First-principles data

[MACE-MPA-0 (machine-learned potential)] KAuS2 (P4/mbm): volume of the conventional unit cell = 214.7 Å³, number of formula units Z = 2, volume per atom = 26.83 Å³
[PBE] tetragonal TiScGe (P4/nmm): conventional cell volume = 112.0 Å³, number of atoms in the cell = 6, volume per atom = 18.67 Å³
[r2SCAN] Cu2MgSiSe3S (Cm): cell volume V = 336.5 Å³, number of atoms in the cell = 16
[PBEsol] tetragonal Al4PAs3 (I-42m): unit cell volume = 356.3 Å³, number of formula units Z = 2, volume per atom = 22.27 Å³
[SCAN] eulytine-type Bi4Ge3O12: cell volume (Z = 4) = 1161 Å³
[PET-OMat-S (machine-learned potential)] monoclinic Nb2Ta2AsP3 (C2): unit cell volume = 263.3 Å³, number of formula units Z = 2
[GFN1-xTB (tight binding)] orthorhombic Ti3HfO8 (Cmmm): volume of the unit cell = 232.5 Å³, number of atoms in the cell = 24
[PBE+U] orthorhombic MnEuS2 (Pnma): volume of the conventional unit cell = 366.7 Å³, number of atoms in the cell = 16
[SG4] orthorhombic AlAg2 (Pnma): unit cell volume (12 atoms) = 193.0 Å³, volume per atom = 16.08 Å³
[SevenNet-0 (machine-learned potential)] FeSb2 (Pnnm): unit cell volume (6 atoms) = 122.6 Å³
[PBE+D3(BJ)] monoclinic PtTaS4 (P2/m): conventional cell volume = 114.8 Å³, number of atoms in the cell = 6, volume per atom = 19.13 Å³
[BEEF-vdW] tetragonal GaMgN (P4/nmm): unit cell volume = 78.16 Å³, number of formula units Z = 2
[PBE+D3(BJ)] trigonal Ge5S7Se3 (P3m1): cell volume = 303.6 Å³, number of formula units Z = 1, volume per atom = 20.24 Å³
[HSE06] AgLiIn2Se4 (I-4): unit-cell volume = 437.1 Å³, number of formula units Z = 2
[PBE+D3] cassiterite (SnO2): unit cell volume = 77.07 Å³, number of atoms in the cell = 6
[r2SCAN] rhombohedral GaZr2C (R-3m): conventional cell volume (hexagonal axes) = 202.3 Å³, number of atoms in the cell = 12, volume per atom = 16.85 Å³
[rVV10] trigonal Zr3SSe3Te2 (P3m1): conventional cell volume = 245.9 Å³, number of atoms in the cell = 9, volume per atom = 27.32 Å³
[PBEsol] monoclinic Cu4Pd3Pt2Fe3 (P2/m) (remark: not the ground state): unit cell volume (12 atoms) = 156.6 Å³
[r2SCAN+rVV10] rhombohedral ZnCdTeSe (R3m): unit cell volume (hexagonal axes, 12 atoms) = 338.9 Å³
[r2SCAN] La2RhPd (P21/m): volume of the unit cell = 197.3 Å³, number of formula units Z = 2
[r2SCAN+U] Ni7O8 (P-1): cell volume = 285.0 Å³, number of formula units Z = 2, volume per atom = 9.500 Å³
[r2SCAN] monoclinic Ga2NiS4 (C2): unit cell volume = 288.4 Å³, number of formula units Z = 2
[HSE06] tetragonal NiTa (P4/nmm): unit cell volume = 56.98 Å³, number of atoms in the cell = 4
[r2SCAN+rVV10] rhombohedral ULa3Tl3S8 (R-3m): conventional cell volume (hexagonal axes) = 1360 Å³, number of formula units Z = 3
[PBE+D3(BJ)] trigonal VHf2S6 (P-3m1): volume of the unit cell (Z = 1) = 178.6 Å³
[r2SCAN] monoclinic Ga5In2N4As3 (Cm): cell volume V (28 atoms) = 468.0 Å³
[r2SCAN] tetragonal Co2ThGeAs (I4mm): conventional cell volume (Z = 2) = 165.9 Å³
[r2SCAN] Ta4MoS8 (P63/mmc): unit-cell volume = 474.2 Å³, number of formula units Z = 2
[rev-vdW-DF2] trigonal GaIn7Se4S4 (P3m1): unit-cell volume (16 atoms) = 443.3 Å³
[r2SCAN] triclinic Rb3H3As2O8 (P1): unit-cell volume = 245.6 Å³, number of atoms in the cell = 16
[r2SCAN] monoclinic Au2Pd2Ti (P2_1/m): unit cell volume (10 atoms) = 159.2 Å³
[PET-OMat-S (machine-learned potential)] CdHgSe2 (P3m1): volume of the unit cell = 121.5 Å³, number of atoms in the cell = 4